DFT results

DFT-r2SCAN gives Sc2CrRh5B2 [#127] a max. atomic-sphere spin moment m_s of 3.09 μB and an energy difference E_non-AM − E_AM between the most stable non-altermagnetic and altermagnetic orders of -53 meV per magnetic atom.